Computed values

compound; space group; theory; mean lattice thermal conductivity at 300 K [W/(m K)]; mean lattice thermal conductivity at 300 K with a single isotope of each element [W/(m K)]
Cd4SeTe3; Amm2, orthorhombic; PET-OMAD-S (machine-learned potential); 3.987; 4.042